VCu2Au3 (space group P4/mmm) by r2SCAN -> energy of formation -0.09 eV per atom
Zn2CdS3 (space group No. 9), N substitutional on S, at (0.11, 0.42, 0.37) on Wyckoff site 4a, growth optimized to form this defect by r2SCAN with HSE06 band edges (remark: further charges may be stable) -> formation energy with Fermi level in mid gap 2.32 eV
C24H16F4N2O4 (space group No. 2) by r2SCAN+rVV10 -> energy above hull 288 meV/atom, cohesive energy 5.26 eV/atom, density 1.65 g/cm³
Np3TlCs3Se8 (space group No. 166) by r2SCAN+rVV10 -> energy of formation -1.48 eV per atom
Zr5TaRu6 (space group Immm) by r2SCAN -> bulk modulus 203 GPa
NiTi(PO4)2 (space group R3) by HSE06 -> sizes of the largest moments within atomic spheres (Ni) 1.77 μB
Mn2Cs3I8 (space group No. 166) by r2SCAN+U+rVV10 -> volume 46.0 Å³ per atom
Ti4GaC2Sb (space group P-6m2) by r2SCAN -> bulk modulus 147 GPa